First-principles data

| crystal | space group | case | method | result |
|---|---|---|---|---|
| Lu₂O₂Se | P3̄m1, #164 | - | r2SCAN | electron effective mass m* 0.46 m0 |
| K2Cd2STeSe | Cm | +0.75% biaxial strain in the (001) plane | PBE0 | theoretical energy gap 2.8 eV |
| La3Ge6N11 | P4bm | - | r2SCAN | per-axis rms displacement of La atoms from equilibrium at 0 K 0.034 angstrom; per-axis rms displacement of Ge atoms from equilibrium at 0 K 0.033 angstrom; per-axis rms displacement of N atoms from equilibrium at 0 K 0.057 angstrom |
| HfZr₅C₄ | C2/m, #12 | - | r2SCAN | magnetic moment 0.0 Bohr magnetons per atom |